Calculated properties

1. FeGa2Sn [P4/nmm]: r²SCAN (remark: the magnetic order is undecided) net moment per formula unit 2.4 μB
2. orthorhombic Mg<sub>3</sub>CdS<sub>4</sub> (magnesium cadmium sulfide) [Pmn2<sub>1</sub>]: r²SCAN+rVV10 total spin moment per formula unit 0.00 μB
3. RbHClF [Ima2]: r²SCAN net moment per formula unit 0.00 μB
4. monoclinic Ba<sub>8</sub>Al<sub>16</sub>O<sub>31</sub> (barium aluminum oxide) [C2]: r²SCAN total spin moment per formula unit 0.00 μB
5. BaMoAgP3 [P2]: r²SCAN (remark: the magnetic order is undecided) magnetic moment 0.28 μB/formula unit
6. tetragonal Mg<sub>2</sub>HgCdSe<sub>4</sub> (magnesium mercury cadmium selenide) [P-4m2]: r²SCAN+rVV10 magnetic moment per formula unit 0.00 μB
7. TiReS3Se [R3m]: BEEF-vdW magnetic moment per formula unit 0.29 μB
8. monoclinic ScPmSiO<sub>5</sub> [P2<sub>1</sub>/c]: r²SCAN (remark: 4f moments left out) magnetic moment per formula unit 0.00 μB